{"formula": "YC2 on a β-Ga2O3(100) substrate", "xc": "r²SCAN with HSE06 band edges", "remark": "this method failed its lab check", "electron barrier [eV]": -0.02, "hole barrier [eV]": 4.21}
{"formula": "Fm-3m Ag(111) on C2/c NdNbO4(22-1), fit 3", "xc": "r²SCAN+rVV10 with HSE06 band edges", "remark": "this method failed a lab check: a barrier's change between two metals on one substrate; 4f levels left out", "electron barrier [eV]": 1.45, "hole barrier [eV]": 3.74}
{"formula": "Hf4CuSi4 on a Ge(001) substrate", "xc": "r²SCAN with HSE06 band edges", "remark": "this method failed its lab check", "electron barrier [eV]": 0.55, "hole barrier [eV]": 0.10}
{"formula": "Cr3Si on Si(001), with segregated Cl", "xc": "r²SCAN with HSE06 band edges", "remark": "this method failed its lab check", "electron barrier [eV]": 0.57, "hole barrier [eV]": 0.54}
{"formula": "Ga(010) on an AlN(11−20) substrate", "xc": "r²SCAN+rVV10 with HSE06 band edges", "electron barrier [eV]": 2.47}
{"formula": "PdHg(111)/ErNiSb(110) interface", "xc": "r²SCAN+rVV10 with HSE06 band edges", "remark": "this method failed a lab check: a barrier's change between two metals on one substrate; 4f levels left out", "electron barrier [eV]": 0.27, "hole barrier [eV]": 0.13}
{"formula": "Yb on a SiGe(001) substrate", "xc": "r²SCAN with HSE06 band edges", "electron barrier [eV]": 0.27, "hole barrier [eV]": 0.77}
{"formula": "TiSi on a ZnTe(110) substrate", "xc": "r²SCAN with HSE06 band edges", "remark": "this method failed a lab check: a barrier's change between two contacts on one III–V crystal; this method failed a lab check: a barrier's change between two nitrides or other such compounds on Si or Ge", "electron barrier [eV]": 1.02, "hole barrier [eV]": 0.934}
{"formula": "interfacial W_Ti in TiSi(111)/Si(001)", "case": "1.12×10¹⁴ atoms/cm²", "xc": "HSE", "remark": "an idealized interface; the same calculation in r2SCAN failed its lab check", "electron barrier [eV]": 0.44, "hole barrier [eV]": 0.71}
{"formula": "I4/mmm Pt2Si(112) on Cmcm Al2TiO5(010), fit 3", "xc": "r²SCAN+rVV10 with HSE06 band edges", "remark": "this method failed a lab check: a barrier's change between two metals on one substrate", "electron barrier [eV]": 0.563, "hole barrier [eV]": 4.16}
{"formula": "Ni(001) on a MgO(001) substrate", "xc": "r²SCAN+rVV10 with HSE06 band edges", "electron barrier [eV]": 3.33}
{"formula": "La2BiO2(101)/t-ZrO2(101) interface", "xc": "r²SCAN+rVV10 with HSE06 band edges", "remark": "this method failed a lab check: a barrier's change between two metals on one substrate", "electron barrier [eV]": 1.00, "hole barrier [eV]": 4.69}
{"formula": "Ba2Nb5O9(001)/AlSb(110) interface", "xc": "r²SCAN+rVV10 with HSE06 band edges", "remark": "this method failed a lab check: a barrier's change between two metals on one substrate", "electron barrier [eV]": 0.584, "hole barrier [eV]": 0.970}
{"formula": "In(101) on a LiF(001) substrate", "xc": "r²SCAN+rVV10 with HSE06 band edges", "electron barrier [eV]": 5.89}
{"formula": "Bi(0001) on LaScO3(001) (orthorhombic perovskite structure)", "xc": "r²SCAN+rVV10 with HSE06 band edges", "electron barrier [eV]": 3.07}
{"formula": "Ta(110)/CaF2(111) interface", "xc": "r²SCAN+rVV10 with HSE06 band edges", "remark": "this method failed a lab check: a barrier's change between two metals on one substrate", "electron barrier [eV]": 2.92, "hole barrier [eV]": 6.58}
{"formula": "PtSn4 on an InAs(001) substrate", "xc": "r²SCAN with HSE06 band edges", "remark": "this method failed its lab check", "electron barrier [eV]": -0.32, "hole barrier [eV]": 0.57}
{"formula": "Ir(111) contact to ML GeSe", "xc": "r²SCAN+rVV10 with HSE06 band edges", "remark": "this method failed a lab check: a barrier's change between two contacts, against spectra", "electron barrier [eV]": 0.933, "hole barrier [eV]": 0.938}
{"formula": "NbSb2(20-1)/SrMg2N2(10-11) interface, lattice match 2", "xc": "r²SCAN+rVV10 with HSE06 band edges", "remark": "this method failed a lab check: a barrier's change between two metals on one substrate", "electron barrier [eV]": 2.07, "hole barrier [eV]": 0.873}
{"formula": "amorphous La0.8Ba0.2O1.4/SiGe stack", "xc": "r²SCAN with hybrid band edges", "remark": "a learned potential made the glass; this method failed its lab check", "electron barrier [eV]": 1.757, "hole barrier [eV]": 2.113}
{"formula": "Nb3Sn(111)/RbLuO2(10-14) interface, lattice match 2", "xc": "r²SCAN+rVV10 with HSE06 band edges", "remark": "this method failed a lab check: a barrier's change between two metals on one substrate", "electron barrier [eV]": 1.20, "hole barrier [eV]": 3.97}
{"formula": "W occupying the Ti site at the junction of C49 TiSi2(010) with Si(001)", "case": "1.69×10¹⁴ atoms/cm²", "xc": "HSE", "remark": "an idealized interface; the same calculation in r2SCAN failed its lab check", "electron barrier [eV]": 0.49, "hole barrier [eV]": 0.66}
{"formula": "ZrW2(111)/Ge2Sb2Te5(0001) interface", "xc": "r²SCAN+rVV10 with HSE06 band edges", "remark": "this method failed a lab check: a barrier's change between two metals on one substrate", "electron barrier [eV]": 0.05, "hole barrier [eV]": 0.28}
{"formula": "NbSe2(0001)/WS2(0001) interface", "xc": "r²SCAN+rVV10 with HSE06 band edges", "remark": "this method failed a lab check: a barrier's change between two metals on one substrate", "electron barrier [eV]": 1.36, "hole barrier [eV]": 0.14}